{"formula": "CaSb2O6(11-20) (P-31m)/B(10-11) (R-3m) stack", "xc": "r²SCAN+rVV10", "work of interfacial separation [J m-2]": 4.15, "shortest interatomic distance across the interface [Å]": 1.41}